Calculations on the silver copper fluoride Ag4CuF6 (P4/mnc) with r2SCAN+U yield a local magnetic moment on Cu of 0.78 μB.
With r2SCAN+D3(BJ), we obtain for PtTaSe3Te (Cm) (biaxially strained by -1% in the (100) plane) a longest Ta–neighbour distance in the first coordination sphere of 3.043 angstrom and an out-of-plane strain normal to (100) of 1.010 %.
Calculations on Pd2ZnAl (Fm-3m) with DFT-r2SCAN yield a perceptual lightness L* of 83, a CIELAB red-green coordinate a* of 5, a b* coordinate in CIELAB colour space of 30 and a chroma (C*ab) of 30.
With DFT-r2SCAN, we obtain for the tantalum vanadium tungsten boride TaV2WB2 (Amm2) an E_f of -0.59 eV atom⁻¹.
With DFT-r2SCAN, we obtain for the thallium iridium fluoride Tl2IrF6 (P-3m1) a largest sphere-integrated spin magnetic moment of 0.52 μB.
Calculations on NiAsS (Pmn21) with DFT-HSE06 yield a largest magnitude of the magnetisation integrated over one Ni-centred atomic sphere of 1.05 μB.
With DFT-r2SCAN, we obtain for the hafnium arsenide HfAs2 (Pnma) a distance between nearest arsenic atoms of 2.56 angstrom and a NN Hf–As separation of 2.76 angstrom.
Calculations on the potassium neptunium molybdenum oxide K4Np3MoO12 (Im-3m) with DFT-r2SCAN yield an E above hull of 80 meV/atom, an energy of cohesion of 5.59 eV atom⁻¹, a density ρ of 6.39 g/cc and a DFT+SOC formation energy of -2.797 eV atom⁻¹.
With r2SCAN + SOC, we obtain for CuAu-ordered GaAlAs2 (P-4m2) an undoped thermopower at 900 K with ∇T along a of -407 μV K⁻¹ and a Sc (undoped, 900 K) of -344 μV K⁻¹.
Calculations on NaSmP2S6 (P21/c) with DFT-r2SCAN yield a principal component of the electric field gradient at the sodium site of 0.43 ×10²¹ V/m², a ηQ(Na) of 0.49, a magnitude of the Na quadrupole coupling constant of 1.08 MHz and a max. NQR freq. (Na) of 0.561 MHz.
With r2SCAN+rVV10, we obtain for the (11-20) surface of rubidium hafnium tungsten oxide Rb2HfW3O12 (R-3m) a specific surface energy of 0.89 J/m2.
With PET-OMat-S (machine-learned potential), we obtain for the Ru-Pt-Ni compound Ru6PtNi2 (P-3m1) (remark: without LO-TO splitting) a top zone-centre optical mode of 241 1/cm.